DFT results

Crystal	Space group	System	Functional	Remark	Result
Ge(SeO3)2	P21/c	F on O's site, site 4e at 0.29 0.71 0.59	DFT-HSE06	-	transition level above valence band (+1/0) 2.75 eV; transition level below conduction band (+1/0) 3.08 eV; transition level above valence band (0/-1) 4.21 eV; transition level below conduction band (0/-1) 1.62 eV
chalcopyrite silver indium disulfide	I4̄2d, no. 122	indium-site iron (FeIn)	DD-RSH-CAM	-	transition level above valence band (0/-1) 1.29 eV; transition level below conduction band (0/-1) 0.77 eV
cubic scandium sesquioxide	Ia3̄, no. 206	aluminum–hydrogen defect pair (Al_Sc–Hᵢ)	DFT-HSE06	Al_Sc–H_i(-1) is lower with its parts further apart	transition level above valence band (+1/-1) 3.96 eV; transition level below conduction band (+1/-1) 1.74 eV
zinc-blende magnesium telluride	-	hydrogen interstitial (Hᵢ)	r2SCAN+rVV10 with HSE06 band edges	-	transition level above valence band (+1/-1) 1.46 eV; transition level below conduction band (+1/-1) 1.87 eV
Au₃ScO₆	P1̄, no. 2	hydrogen interstitial (Hᵢ)	DD-RSH-CAM	further charges may be stable	transition level above valence band (+1/0) 2.20 eV; transition level below conduction band (+1/0) 1.16 eV
Ba₂CaPd₃O₆	Fmmm, no. 69	hydrogen interstitial (Hᵢ)	DFT-HSE06	further charges may be stable	transition level above valence band (+1/0) 1.75 eV; transition level below conduction band (+1/0) 1.31 eV
Sr2ZrO4	Pbam	interstitial Zr	DFT-HSE06	further charges may be stable	transition level above valence band (+1/0) 4.28 eV; transition level below conduction band (+1/0) 0.83 eV
Cu₃Ga₃SiSe₈	P4̄, no. 81	selenium-site nitrogen (NSe), site 4h at 0.25 0.25 0.39	DD-RSH-CAM	further charges may be stable	transition level above valence band (0/-1) 1.25 eV; transition level below conduction band (0/-1) 1.28 eV
beta-plumbous oxide	Pbcm, no. 57	lead-site lanthanum (LaPb)	DFT-HSE06	-	transition level above valence band (+1/0) 2.96 eV; transition level below conduction band (+1/0) 0.00 eV
Cu₂In₂Se₃S	C2, no. 5	vacancy on the copper sublattice (VCu)	DD-RSH-CAM	-	transition level above valence band (0/-1) 0.04 eV; transition level below conduction band (0/-1) 1.20 eV
MgSiAsP	I2₁2₁2₁, no. 24	magnesium-site aluminum (AlMg)	DFT-HSE06	-	transition level above valence band (+1/0) 1.85 eV; transition level below conduction band (+1/0) 0.04 eV
BiB3O6	Pca21	interstitial Bi	DFT-HSE06	-	transition level above valence band (0/-1) 5.15 eV; transition level below conduction band (0/-1) 0.22 eV